Computed values

HSE predicts that MgCu2SiS3Se [Cm, no. 8] has a volume of the conventional unit cell (Z = 2) of 314.0 Å³ and a volume per atom of 19.62 Å³.
GGA-PBEsol predicts that Y4HfGe3O14 [R-3m] has a volume of the conventional unit cell (hexagonal axes, Z = 3) of 759.2 Å³ and a volume per atom of 11.50 Å³.
r²SCAN+U gives NiTcO3 [R-3, no. 148] a volume of the conventional unit cell (hexagonal axes, Z = 6) of 321.6 Å³.
GGA-PBEsol gives TbZrSb [I4/mmm, no. 139] a volume of the conventional unit cell of 294.9 Å³ and a number of atoms in the cell of 12.
DFT-LDA gives LiBiZr2Se6 [Pmm2, no. 25] a volume of the conventional unit cell of 281.8 Å³ and a number of atoms in the cell of 10.
HSE gives Y5ScRh3Pd3 [Imm2, no. 44] a volume of the conventional unit cell of 482.1 Å³ and a number of atoms in the cell of 24.
r²SCAN+D4 gives NbVSe6 [P2_1/m, no. 11] a volume of the conventional unit cell (16 atoms) of 338.6 Å³.
HSE06+D3(BJ) predicts that ZrTiSnS6 [P3m1, no. 156] has a volume of the conventional unit cell (Z = 1) of 183.5 Å³.
GGA-PBEsol predicts that FeIrMnGa [F-43m] has a volume of the conventional unit cell (Z = 4) of 206.0 Å³.
HSE gives HfPdNiGa [F-43m, no. 216] a volume of the conventional unit cell of 242.0 Å³ and a number of formula units Z of 4.
PET-OMat-S (machine-learned potential) predicts that L11 PtCo [R-3m, no. 166] has a volume of the conventional unit cell (hexagonal axes) of 81.47 Å³ and a number of formula units Z of 3.
WC gives K2SBr6 [Fm-3m, no. 225] a volume of the conventional unit cell (Z = 4) of 1063 Å³.
HSE predicts that Au2In2SnSb [P-4m2, no. 115] has a volume of the conventional unit cell (6 atoms) of 148.9 Å³.
PET-OMAD-S (machine-learned potential) predicts that SrIr2Si2 [Fmmm, no. 69] has a volume of the conventional unit cell (Z = 4) of 349.6 Å³.
SCAN predicts that LaMnGa3 [Pm-3m, no. 221] has a volume of the conventional unit cell of 100.5 Å³ and a number of atoms in the cell of 5.
HSE gives Pb4GeS5 [P1, no. 1] a volume of the conventional unit cell (Z = 1) of 262.3 Å³.
r²SCAN predicts that SrRu2BGe2 [P4/mmm] has a volume of the conventional unit cell of 99.22 Å³ and a number of formula units Z of 1.
r²SCAN predicts that KBaHgSb [F-43m, no. 216] has a volume of the conventional unit cell of 575.2 Å³ and a number of atoms in the cell of 16.
r²SCAN+rVV10 predicts that CuSe2Br [P2_1/c, no. 14] has a volume of the conventional unit cell (16 atoms) of 400.2 Å³.
WC gives MgZnO2 [P3m1, no. 156] a volume of the conventional unit cell of 47.40 Å³, a number of formula units Z of 1 and a volume per atom of 11.85 Å³.
GGA-PBEsol predicts that L21 ZrPd2Al has a volume of the conventional unit cell of 260.3 Å³ and a number of atoms in the cell of 16.
optB88-vdW predicts that SrCd [R-3m, no. 166] (remark: doubtful: it relaxed to a cell whose proportions differ from the given one's by over 8%) has a volume of the conventional unit cell (hexagonal axes, Z = 3) of 234.0 Å³.
DFT-LDA gives MgY2Se4 [P-6m2, no. 187] a volume of the conventional unit cell (7 atoms) of 212.3 Å³.
r²SCAN+SOC predicts that In3AlSb4 [Pmm2, no. 25] has a volume of the conventional unit cell of 268.9 Å³, a number of formula units Z of 1 and a volume per atom of 33.61 Å³.
GGA-PBEsol gives Ru3Ag2Co7 [P3m1] a volume of the conventional unit cell of 147.5 Å³, a number of formula units Z of 1 and a volume per atom of 12.29 Å³.
optB88-vdW predicts that YRh [P6_3/mmc, no. 194] has a volume of the conventional unit cell of 88.97 Å³, a number of formula units Z of 2 and a volume per atom of 22.24 Å³.
r²SCAN+rVV10 predicts that AgCuF4 [P2_1/c, no. 14] has a volume of the conventional unit cell (Z = 2) of 141.7 Å³.
PET-OMat-S (machine-learned potential) gives In2AlBSb2As2 [Cmm2, no. 35] a volume of the conventional unit cell (Z = 2) of 424.5 Å³ and a volume per atom of 26.53 Å³.
GGA-PBE predicts that Ba3In2O6 [I4/mmm, no. 139] has a volume of the conventional unit cell of 392.7 Å³ and a number of atoms in the cell of 22.
PET-OMat-S (machine-learned potential) gives defect chalcopyrite HgGa2Se4 [I-4] a volume of the conventional unit cell (Z = 2) of 381.0 Å³.
r²SCAN gives Ba3LaRhO6 [R-3c, no. 167] a volume of the conventional unit cell (hexagonal axes, 66 atoms) of 1107 Å³.
HSE gives Ta6Sn2As [P-62m, no. 189] a volume of the conventional unit cell of 164.3 Å³, a number of formula units Z of 1 and a volume per atom of 18.25 Å³.